Simulation summary

[r²SCAN+U] CoBO₃ (No. 167), absolute temperature 300 K: third- to second-order force ratio F3/F2 in percent at classical thermal displacements = 12, four-phonon percentage of the total scattering rate of heat-carrying phonons = 2, coherences' conductivity κC as a percentage of total lattice thermal conductivity = 0.00
[PET-MAD-S 1.6 (machine-learned potential)] GaZn₅ (No. 164): E_form = 0.04 eV atom⁻¹
[r²SCAN+rVV10] TaP₄S₄Cl₅ (No. 2): E_above_hull = 7 meV atom⁻¹, atomization energy per atom = 3.76 eV atom⁻¹, crystallographic density Dx = 2.88 g/cc, formation energy per atom including spin-orbit coupling = -0.806 eV atom⁻¹
[DFT-r2SCAN] ZrCuAg (No. 187): calculated VBM–CBM gap = 0.00 eV
[DFT-HSE06] BaMg(CO3)2 (R-3c): calculated VBM–CBM gap = 6.28 eV
[r²SCAN+U] SrMgV(PO₄)₂ (No. 2), absolute temperature 600 K: lattice thermal conductivity (κl) along [100] = 1.8 W m⁻¹ K⁻¹, κL along b = 1.4 W m⁻¹ K⁻¹, κL along c = 1.5 W m⁻¹ K⁻¹
[r²SCAN with spin–orbit coupling] Y2MoO6 (I41/acd): Eg (r2SCAN+SOC) = 2.72 eV
[PET-MAD-S 1.6 (machine-learned potential)] BAl₃PSb₃ (No. 160): lowest ω_opt(Γ) (< 0 if imaginary) = 43.30 cm-1
[r²SCAN+rVV10] amorphous Zr41Ti25La23Sr11 oxide (remark: a learned potential made the glass; this method failed its lab check; its conductivities tend to be low): thermal conductivity at 100 K from Allen-Feldman theory = 0.419 W m⁻¹ K⁻¹, thermal conductivity at 150 K from Allen-Feldman theory = 0.581 W m⁻¹ K⁻¹, thermal conductivity at 200 K from Allen-Feldman theory = 0.697 W m⁻¹ K⁻¹, thermal conductivity at 250 K from Allen-Feldman theory = 0.778 W m⁻¹ K⁻¹, thermal conductivity at 400 K from Allen-Feldman theory = 0.907 W m⁻¹ K⁻¹, thermal conductivity at 500 K from Allen-Feldman theory = 0.946 W m⁻¹ K⁻¹
[r²SCAN and r²SCAN+rVV10] TlAuCl4 (C2/c): high-frequency dielectric constant = 4.18, ionic permittivity = 4.86, real part of the refractive index = 2.04, birefringence Δn = 0.158, optical reflectivity at photon energies below Eg = 0.118, electronic polarisability = 19.9 Å³ per formula unit
[DFT-r2SCAN] YPt₂Al₂ (No. 139): Y 4d PDOS at EF (states/eV/Y atom) = 0.71, Pt 5d PDOS at EF (states/eV/Pt atom) = 0.25, Al 3p PDOS at EF (states/eV/Al atom) = 0.42
[r²SCAN+rVV10] Rb₂BiPuS₄ (No. 10): n-type DOS effective mass = 12 m_0, effective density of states in the conduction band at room temperature = 1e+21 cm^-3, E(next same-spin CB) − E(lowest CB) = 0.04 eV, mdh* = 28 m_0, effective density of states at the valence band edge at room temperature = 3.7e+21 cm^-3, energy offset ΔE to the next same-spin valence band = 0.01 eV